Computed values

AlInAs2(100) [zincblende (110)] on top of ThSe2(100) by r2SCAN+rVV10 with HSE06 band edges → valence band discontinuity ΔE_v (positive if higher in the film) -0.08 eV, conduction band discontinuity ΔE_c (positive if higher in the film) 0.26 eV
Zn0.267Pd0.733Cu (space group Pm-3m), random mixed crystal by r2SCAN (remark: The cell didn't keep the structure that is given, since its atoms lie 0.32 Å (rms) from their sites and it was strained by 10%, so its values are those of a distorted form) → cell volume per atom 13 A^3/atom
AlTiTe3Cl (space group P-3m1) by r2SCAN+D4 → bulk modulus B_0 21 GPa
LaCoSn5 (space group P4/mmm) by HSE06 → elastic constant C33 137.0 GPa, elastic constant C44 26.30 GPa, VRH Poisson's ratio 0.292, speed of sound (longitudinal, polycrystalline) 3.903 km s⁻¹, polycrystalline shear wave velocity 2.116 km s⁻¹, θ_D from elastic constants 244.7 K
magnetoplumbite-type lanthanum hexaferrite by r2SCAN+U → magnetic moment 0.6 μB/atom
CaCdO2 (space group P4/mmm), (110) slab by r2SCAN → surface ionisation energy 4.2 eV
Sb2Te5 (space group C2/m) by r2SCAN + SOC (remark: The undoped crystal's own electrons and holes change the coefficient by 10 μV/K or more up to 10¹⁹ per cm³ at 600 K and up to 10¹⁹ at 900 K, and the second set's often at heavier doping and lower temperature too. Those values, of which some even have their sign reversed, hang on the gap, and on giving electrons and holes the same relaxation time. r2SCAN usually makes a gap too narrow. HSE06 gives these bands a gap of 0.49 eV) → undoped electrical conductivity over relaxation time at 300 K 0.0054 ×10¹⁸ per Ω m s, undoped electrical conductivity over relaxation time at 600 K 0.28 ×10¹⁸ per Ω m s, undoped electrical conductivity over relaxation time at 900 K 1.3 ×10¹⁸ per Ω m s
Zr8CrCo15 (space group R-3m), double counting: fixed, bands: pbesol, kelvin: 600 by PBEsol+DMFT at 600 K with a fixed double counting → relative DMFT spectral weight of the magnetic ions at the poorer gap edge (taken as 0 for no gap or a gap set by a wide band) 0.00 %